DFT results

We ran r2SCAN+rVV10 and r2SCAN on TlErS2 [R-3m] and found that its peak center of the strongest Raman line is 283 1/cm and its average electronic contribution to the dielectric constant is 6.69.
We ran r2SCAN+rVV10 and r2SCAN on Cd4ZnSe5 [R3m, No. 160] and found that its peak center of the strongest Raman line is 131 1/cm, its percent area of the most intense Raman band is 24, its Raman scattering efficiency S of the strongest mode is 55 ×10⁻⁹ per cm per sr, its Raman efficiency (total) is 230 ×10⁻⁹ per cm per sr and its average electronic contribution to the dielectric constant is 6.55.
When Sr4SbPO [I4mm] is calculated with r2SCAN+rVV10 and r2SCAN, the peak center of the strongest Raman line is 103 1/cm, the percent area of the most intense Raman band is 52, the Raman scattering efficiency S of the strongest mode is 230 ×10⁻⁹ per cm per sr, the Raman efficiency (total) is 450 ×10⁻⁹ per cm per sr and the average electronic contribution to the dielectric constant is 6.71.
When W2MoS6 [P3m1, No. 156] is calculated with r2SCAN+rVV10 and r2SCAN, the peak center of the strongest Raman line is 356 1/cm, the percent area of the most intense Raman band is 36, the Raman scattering efficiency S of the strongest mode is 1100 ×10⁻⁹ per cm per sr, the Raman efficiency (total) is 3000 ×10⁻⁹ per cm per sr and the average electronic contribution to the dielectric constant is 10.49.
When Cd2Ge2AsP3 [C2, No. 5] is calculated with DFT-r2SCAN, the peak center of the strongest Raman line is 243 1/cm, the percent area of the most intense Raman band is 23, the Raman scattering efficiency S of the strongest mode is 2300 ×10⁻⁹ per cm per sr, the Raman efficiency (total) is 9800 ×10⁻⁹ per cm per sr and the average electronic contribution to the dielectric constant is 11.54.
We ran r2SCAN+rVV10 and r2SCAN on SrLaAgS3 [Pnma, No. 62] and found that its peak center of the strongest Raman line is 286 1/cm, its percent area of the most intense Raman band is 19, its Raman scattering efficiency S of the strongest mode is 190 ×10⁻⁹ per cm per sr, its Raman efficiency (total) is 980 ×10⁻⁹ per cm per sr and its average electronic contribution to the dielectric constant is 5.75.
When CaY2HfO6 [R3, No. 146] is calculated with DFT-r2SCAN, the peak center of the strongest Raman line is 508 1/cm, the percent area of the most intense Raman band is 26, the Raman scattering efficiency S of the strongest mode is 65 ×10⁻⁹ per cm per sr, the Raman efficiency (total) is 250 ×10⁻⁹ per cm per sr and the average electronic contribution to the dielectric constant is 3.81.
We ran DFT-r2SCAN on AlVO4 [P-1, No. 2] and found that its peak center of the strongest Raman line is 1003 1/cm, its percent area of the most intense Raman band is 16, its Raman scattering efficiency S of the strongest mode is 140 ×10⁻⁹ per cm per sr, its Raman efficiency (total) is 890 ×10⁻⁹ per cm per sr and its average electronic contribution to the dielectric constant is 3.61.
When Zn4Se3S [P-43m, No. 215] is calculated with DFT-r2SCAN, the peak center of the strongest Raman line is 200 1/cm, the percent area of the most intense Raman band is 63, the Raman scattering efficiency S of the strongest mode is 44 ×10⁻⁹ per cm per sr, the Raman efficiency (total) is 70 ×10⁻⁹ per cm per sr and the average electronic contribution to the dielectric constant is 6.15.
We ran DFT-r2SCAN on Ag3Zn2F7 [I4/mmm, No. 139] and found that its peak center of the strongest Raman line is 433 1/cm, its percent area of the most intense Raman band is 33, its Raman scattering efficiency S of the strongest mode is 4.5 ×10⁻⁹ per cm per sr, its Raman efficiency (total) is 14 ×10⁻⁹ per cm per sr and its average electronic contribution to the dielectric constant is 2.94.
When BaAg2SnSe3S [P1, No. 1] is calculated with r2SCAN+rVV10 and r2SCAN, the peak center of the strongest Raman line is 208 1/cm, the percent area of the most intense Raman band is 39, the Raman scattering efficiency S of the strongest mode is 6000 ×10⁻⁹ per cm per sr, the Raman efficiency (total) is 15000 ×10⁻⁹ per cm per sr and the average electronic contribution to the dielectric constant is 6.91.
When 1T-ZrS2 is calculated with r2SCAN+rVV10 and r2SCAN, the peak center of the strongest Raman line is 323 1/cm, the percent area of the most intense Raman band is 80, the Raman scattering efficiency S of the strongest mode is 3700 ×10⁻⁹ per cm per sr, the Raman efficiency (total) is 4600 ×10⁻⁹ per cm per sr and the average electronic contribution to the dielectric constant is 8.09. Experiment gives it an electronic permittivity of 9.23 (CdI2 type, in the basal plane, 298 K, infrared reflectance).
When GeAsSe [Pnna, No. 52] is calculated with r2SCAN+rVV10 and r2SCAN, the peak center of the strongest Raman line is 193 1/cm, the percent area of the most intense Raman band is 54, the Raman scattering efficiency S of the strongest mode is 14000 ×10⁻⁹ per cm per sr, the Raman efficiency (total) is 26000 ×10⁻⁹ per cm per sr and the average electronic contribution to the dielectric constant is 8.71.
When Ca2GeSiN4 [I-4, No. 82] is calculated with DFT-r2SCAN, the peak center of the strongest Raman line is 539 1/cm, the percent area of the most intense Raman band is 45, the Raman scattering efficiency S of the strongest mode is 160 ×10⁻⁹ per cm per sr, the Raman efficiency (total) is 350 ×10⁻⁹ per cm per sr and the average electronic contribution to the dielectric constant is 4.91.
We ran DFT-r2SCAN on Li2SrSnS4 [I-42m] and found that its peak center of the strongest Raman line is 343 1/cm, its percent area of the most intense Raman band is 61, its Raman scattering efficiency S of the strongest mode is 1400 ×10⁻⁹ per cm per sr, its Raman efficiency (total) is 2300 ×10⁻⁹ per cm per sr and its average electronic contribution to the dielectric constant is 4.65.
We ran DFT-r2SCAN on Sr7Sn(BO3)6 [R-3, No. 148] and found that its peak center of the strongest Raman line is 351 1/cm, its percent area of the most intense Raman band is 24, its Raman scattering efficiency S of the strongest mode is 38 ×10⁻⁹ per cm per sr, its Raman efficiency (total) is 150 ×10⁻⁹ per cm per sr and its average electronic contribution to the dielectric constant is 2.97.